Calculated properties

monoclinic ZnBe2Te3 (space group Cc, #9) | r²SCAN+rVV10 | volume of the unit cell: 580.6 Å³ | number of atoms in the cell: 24
rhombohedral RbBrCl2 (space group R-3m, #166) | vdW-DF-cx | volume of the unit cell (hexagonal axes): 364.5 Å³ | number of formula units Z: 3 | volume per atom: 30.38 Å³